Calculated properties

Q: What does r²SCAN+rVV10 give for Sr2PtSb2 (C2/m)?
A: The resistivity × MFP, worst axis is 67.5 ×10⁻¹⁶ Ω m².